[r2SCAN] Fe5Ge2 (space group C2/m): ΔHf = -0.01 eV per atom